Compound  Symmetry  System  Functional  Frequency at 50% cumulative lattice thermal conductivity [cm⁻¹]  Frequency at 90% cumulative lattice thermal conductivity [cm⁻¹]
tetragonal KAlSiS4  I-4  at T = 300 K  r2SCAN+rVV10  66  324
In2S3  R-3c  at 300 K  r²SCAN  39  121
BaSrTi2N4  P4mm  at 600 K  r²SCAN  80  509
rhombohedral HfP2S6  R3  at T = 300 K  r2SCAN+rVV10  40  75